First-principles data

formula; symmetry; case; functional; remark; result
Na3In3RuO8; R-3m; -; DFT-r2SCAN; -; "electron effective mass for density of states calculations 9.6 mₑ; effective density of states in the conduction band at 300 K 7.4e+20 cm^-3; spacing of the two lowest conduction bands in the spin channel of the CBM 0.04 eV; hole effective mass mh* 4.3 mₑ; effective hole mass for density of states calculations 5.9 mₑ; valence-band effective DOS at 300 K 3.6e+20 cm^-3"
TlMnAs3S6; P31c; -; DFT-r2SCAN; -; "hole effective mass in the ab plane 6.4 mₑ; c-axis hole effective mass 3.2 mₑ"
KYCu2P2; P-3m1; -; DFT-r2SCAN; -; "plasma frequency ωp 1.88 eV; Fermi velocity vF (rms) 3.83 ×10⁵ m/s; resistivity–mean free path product (ρλ) 63.7 ×10⁻¹⁶ Ω m²; smallest intraband plasma frequency 0.18 eV; largest intraband plasma frequency 2.30 eV; product of bulk resistivity and mean free path (ρ0λ) along the optimal axis 42.8 ×10⁻¹⁶ Ω m²"
cubic VO; -; -; revTPSS; in its own antiferromagnetic order; net magnetization 0.00 μB per atom
NbNiCu; P6/mmm; -; DFT-r2SCAN; -; "σ_abs/V for a small spherical nanoparticle in water at λ = 400–700 nm 9.3 μm²/μm³; σ_abs/V for a small spherical nanoparticle in water at λ = 700–1350 nm 4.4 μm²/μm³"
Sr3YO4; I4/mmm; -; DFT-r2SCAN; -; "smallest eigenvalue of the plasma frequency tensor 3.14 eV; principal plasma energy ratio ħω_p,mid/ħω_p,max 1; solar absorptance αs (flat surface) 47 %; T_vis (daylight, 10 nm thick film) 97 %; plasmonic figure of merit −ε′/ε″ at 633 nm 1.55; optical reflectance for 633 nm light 58 %"
C7H6N4; P21/c; -; r2SCAN+rVV10; -; "nearest-neighbour C–H distance 1.08 Å; NN N–N separation 1.29 Å; nearest-neighbour C–N distance 1.32 Å; NN C–C separation 1.39 Å"
Cr5B3(101) [I4/mcm]/NbB(010) [Cmcm] interface; -; -; r2SCAN+rVV10; -; "separation work 5.26 J/m²; shortest film–substrate distance 1.83 Å; contact potential across the interface 0.74 eV"
Sc2Ni3SnGe; Pm; -; BEEF-vdW; -; volume per atom 16.3 Å³/atom
Sc6PtZn5; Cmmm; -; DFT-r2SCAN; -; "plasma frequency ωp 3.40 eV; Fermi velocity vF (rms) 3.57 ×10⁵ m/s; resistivity–mean free path product (ρλ) 16.1 ×10⁻¹⁶ Ω m²; smallest intraband plasma frequency 2.57 eV; largest intraband plasma frequency 4.05 eV; product of bulk resistivity and mean free path (ρ0λ) along the optimal axis 11.6 ×10⁻¹⁶ Ω m²"
Co2RhAl3; P4/mmm; -; DFT-r2SCAN; -; "mean Bader atomic volume of cobalt 17.9 Å3; mean Bader atomic volume of rhodium 21.1 Å3; mean Bader atomic volume of aluminum 5.1 Å3"
Mg3CoRh2Sn3; P-62m; -; r2SCAN+SOC; -; spin magnetization μ₀M 0.06 T
WSTe; R3m; isolated sheet, 2-layer-thick film; PET-MAD-S 1.6+D3(BJ) (machine-learned potential); -; cleavage energy Ecl 0.38 J/m²
Dy2Pd2In; P4/mbm; -; DFT-r2SCAN; -; "Vzz at the Pd nucleus 12.1 ×10²¹ V/m²; EFG asymmetry parameter η at the Pd site 0.30; Pd quadrupolar coupling magnitude 193 MHz; highest ν_NQR(Pd) 57.0 MHz; Vzz at the In nucleus 8.71 ×10²¹ V/m²; EFG asymmetry parameter η at the In site 0.00"
BaGe2F6; C2/c; -; DFT-HSE06; -; "electronic contribution to the dielectric constant 2.46; n 1.57; optical birefringence 0.033; optical reflectivity at photon energies below Eg 0.049; electronic polarizability αe 12.5 Å³ per formula unit"
MgMn2Sb4O12; P1; -; DFT-HSE06; -; theoretical energy band gap 2.72 eV
NaLiSrSiO4; I-4; (001) plane strained biaxially by -3%, remaining dimensions unchanged; r2SCAN+D4; -; "wavenumber of the lowest-lying optical phonon at the Brillouin zone centre (negative if imaginary) 179.5 1/cm; average high-frequency dielectric constant 2.844; directionally averaged long-wavelength refractive index 1.687; refractive index difference ne − no 0.022"
melt-quenched amorphous As35Se37.7Te27.3; -; -; DFT-HSE06; a learned potential made the glass; theoretical electronic gap not counting tail states 1.80 eV
Na2BeF4; P21/c; electrons; HSE06+SOC; -; "Seebeck coefficient α for a doping density of 1e+18/cm³ at 900 K -575 μV K⁻¹; Seebeck coefficient α for a doping density of 1e+19/cm³ at 900 K -378 μV K⁻¹; Seebeck coefficient α for a doping density of 1e+20/cm³ at 900 K -190 μV K⁻¹"
M-TbTaO4; -; Co incorporated on the Ta sublattice (Co_Ta), at the allowed chemical potentials that minimize its formation energy; r2SCAN with HSE06 band edges; -; energy of defect formation with the Fermi level at the gap centre 0.67 eV
ZnBeO2; Pna21; (110)-oriented surface; r2SCAN+rVV10; -; surface energy per unit area 1.55 J/m²
SrCaSi2; Amm2; -; DFT-r2SCAN; metallic, and in good metals electrons carry most of the heat; "Pugh ratio (K/G) 1.40; P-wave velocity VP 5.77 km s⁻¹; S-wave velocity VS 3.49 km s⁻¹; average sound velocity 3.86 km s⁻¹; Debye temperature 389 K; minimum lattice thermal conductivity 0.81 W/m-K"
BaPdAs; P-6m2; -; r2SCAN+SOC; -; volume per atom 26.2 Å³/atom
Ga0.8125Al0.1875N/Ga0.25Al0.75N interface, (0001) orientation, at the in-plane lattice constant of Ga0.25Al0.75N; -; -; HSE06+SOC; -; "conduction band offset (Ga0.25Al0.75N relative to Ga0.8125Al0.1875N) 0.729 eV; theoretical Eg(Al0.1875Ga0.8125N) 3.68 eV; theoretical Eg(Al0.75Ga0.25N) 4.92 eV"
V2CrMn3; P4/mmm; -; DFT-r2SCAN; -; "mean V spin magnetic moment including the spin polarization it induces 2.54 Bohr magnetons; mean Cr spin magnetic moment including the spin polarization it induces 3.23 Bohr magnetons"
Y3Pd5; Cmcm; -; DFT-r2SCAN; -; ρ × λ (worst axis) 28.1 ×10⁻¹⁶ Ω m²
C14 Laves phase ZrRu2; -; -; DFT-r2SCAN; -; "resistivity at 300 K with current parallel to a 140 micro-ohm cm; resistivity parallel to c at 300 K 89 micro-ohm cm"
Mo(110)/In2O3(01−12) (corundum structure) interface; -; -; r2SCAN+rVV10; the interface didn't stay intact; interlayer distance at the interface 1.25 Å
Ca10(PO4)6Se; P-3; -; DFT-r2SCAN; -; "electron Fröhlich parameter αe 4.56; electron polaron binding energy 223 meV; effective mass of the electron polaron 2.9 mₑ; Fröhlich electron-phonon coupling parameter for holes 15.6; average LO phonon energy 46 meV"
CsAgTe; Pmma; (001)-oriented surface; r2SCAN+rVV10; -; surface energy per unit area 0.18 J/m²
SrCrF4; C2/c; -; r2SCAN+U; -; C46 -0.6 GPa
AcH2Br; P-3m1; -; r2SCAN+rVV10; -; "hull distance 0.0 meV/atom; energy of cohesion 3.78 eV/atom; density ρ 6.20 g/cc; ΔHf (incl. SOC) -1.281 eV/atom"